Computed values

vdW-DF gives PdCuNiSn (space group F-43m) a unit-cell volume (Z = 4) of 254.7 Å³ and a volume per atom of 15.92 Å³.

DFT-r2SCAN predicts that LaIrIn4Ga (space group P4/mmm) has a unit-cell volume of 164.1 Å³ and a number of atoms in the cell of 7.

r2SCAN+rVV10 predicts that ScZr3N4 (space group Pm-3m) has a unit-cell volume (Z = 1) of 94.48 Å³ and a volume per atom of 11.81 Å³.

DFT-r2SCAN gives Y3MgSn2 (space group Immm) a unit-cell volume (12 atoms) of 332.2 Å³.

DFT-r2SCAN predicts that Ca2Ir2Ag (space group Immm) has a unit-cell volume of 213.5 Å³ and a number of formula units Z of 2.

PET-OMat-S (machine-learned potential) predicts that HfZrNbN3 (space group I4mm) has a unit-cell volume (12 atoms) of 139.8 Å³.

DFT-r2SCAN predicts that Mg3Au2Zn9 (space group Immm) has a unit-cell volume of 467.0 Å³ and a number of formula units Z of 2.

DFT-PBEsol gives CoRu3Sn8 (space group P422) a unit-cell volume (12 atoms) of 226.7 Å³.